Compound, Space group, System, Theory, Remark, Result
Li₂BeSnTe₄(010) slab, "Pc, No. 7", -, r²SCAN+rVV10, -, surface formation energy 0.32 J m-2
ScRuCo₂C, "P4/mmm, No. 123", (001) plane strained biaxially by +1%, r²SCAN, without LO-TO splitting, top zone-centre optical mode 588 cm-1
scandium(III) iodide, "R-3, No. 148", (0001) plane strained biaxially by -1.5%, PET-OMat-S+D3(BJ) (machine-learned potential), -, strain energy 2.497 meV per atom; average of the two in-plane principal stresses (tension taken as positive) -0.735 GPa
TiNi₅Al₄, "P4/mmm, No. 123", -, r²SCAN+rVV10, -, average volume per atom 12.0 Å³/atom
GaSbSe₂Te, "P3m1, No. 156", -, r²SCAN+D3(BJ), -, density of states within about 0.2 eV of the Fermi energy 0.097 states/eV per atom; elastic stiffness coefficient c11 66.20 GPa; elastic stiffness coefficient c12 52.22 GPa; elastic stiffness coefficient c13 16.88 GPa; elastic stiffness coefficient c33 46.58 GPa; elastic stiffness coefficient c44 7.28 GPa
CaScCu₂Pb₂, "P-3m1, No. 164", (0001) plane strained biaxially by +1%, vdW-DF3-opt2, -, average volume per atom 21.8 Å³/atom
KLaTe₂, "R-3m, No. 166", lanthanum vacancy (VLa), r²SCAN+rVV10 with HSE06 band edges, further charges may be stable, trap level E_t − E_v (-2/-3) 1.24 eV; trap depth E_c − E_t (-2/-3) 0.97 eV
CoSnPb, "Ima2, No. 46", -, r²SCAN, -, density of states within about 0.4 eV of the Fermi energy 0.654 states/eV per atom; frequency of the highest optical mode at Γ in the computed cell 186.5 cm-1
Zr₄TiZn₇, "P-1, No. 2", -, r²SCAN, -, ρλ product along the least favorable axis 41.8 ×10⁻¹⁶ Ω m²
ordered K₀.₈Na₀.₂Cl, "R-3m, No. 166", -, r²SCAN+rVV10, -, electron effective mass m* 0.45 m0
magnesium silicon diphosphide(100) slab, "Pna2₁, No. 33", "top layer P, then Mg", r²SCAN, -, surface formation energy 0.79 J m-2
Rb₃FeS₃, "P2₁/c, No. 14", -, r²SCAN+rVV10, -, root-mean-square displacement of sulfur atoms along a at 298 K 0.147 Å; r.m.s. amplitude of vibration of sulfur parallel to the b axis at 298 K 0.156 Å; root-mean-square displacement of sulfur along the c axis at 298 K 0.145 Å
hafnium trisulphide, "P2₁/m, No. 11", "fluorine substituting for sulfur (FS), Wyckoff site 2e at 0.74, 0.25, 0.45, growth conditions giving the lowest defect formation energy", r²SCAN+rVV10 with HSE06 band edges, further charges may be stable, formation energy at the VBM for charge state +1 0.32 eV; formation energy at the VBM for charge state 0 2.19 eV
Sc₂Nb₄Sn₃C₃, "C2/c, No. 15", -, r²SCAN, -, density of states at the Fermi level 0.44 per eV per atom
InGa₂BAs₄, "R3m, No. 160", -, r²SCAN, -, E_f -0.14 eV/atom
Pd₃Pt₃Si₈, "P2/m, No. 10", -, MS-PBEl, -, calculated electronic band gap 0.00 eV